{"formula": "Cu2UBa2S5", "sg": "No. 12", "xc": "PET-OMat-S+D3(BJ) (machine-learned potential)", "volume of the unit cell (20 atoms) [Å³]": 450.0}
{"formula": "NbTiSr2O6", "sg": "No. 123", "xc": "GGA-PBE", "unit-cell volume [Å³]": 128.3, "number of formula units Z": 1}
{"formula": "Ta3Zr3SiGe2", "sg": "No. 174", "xc": "PET-OMAD-S (machine-learned potential)", "volume of the conventional unit cell [Å³]": 161.3, "number of formula units Z": 1}
{"formula": "CuHfGe", "sg": "No. 194", "xc": "DFT-LDA", "cell volume V (Z = 2) [Å³]": 91.12, "volume per atom [Å³]": 15.19}
{"formula": "Ga2CuMn", "sg": "No. 123", "xc": "WC", "cell volume V (Z = 1) [Å³]": 52.56}
{"formula": "CuTh2", "sg": "No. 140", "xc": "SevenNet-0 (machine-learned potential)", "unit cell volume [Å³]": 306.9, "number of atoms in the cell": 12}
{"formula": "Nb", "xc": "MACE-MPA-0 (machine-learned potential)", "cell volume [Å³]": 36.50, "number of atoms in the cell": 2, "volume per atom [Å³]": 18.25}
{"formula": "Ag3As11", "sg": "No. 8", "xc": "GGA-PBEsol", "volume of the unit cell [Å³]": 675.3, "number of formula units Z": 2}
{"formula": "ZrNbIn", "sg": "I4mm", "xc": "r2SCAN meta-GGA", "conventional cell volume (6 atoms) [Å³]": 125.0}
{"formula": "β-SnS", "sg": "Cmcm", "xc": "vdW-DF3-opt2", "unit cell volume [Å³]": 191.7, "number of atoms in the cell": 8, "volume per atom [Å³]": 23.96}
{"formula": "Ni2CoTa", "sg": "No. 38", "xc": "r2SCAN meta-GGA", "unit cell volume (Z = 4) [Å³]": 189.9}
{"formula": "FeAl6Ge2", "sg": "P-62m", "xc": "r2SCAN meta-GGA", "volume of the unit cell [Å³]": 142.1, "number of formula units Z": 1}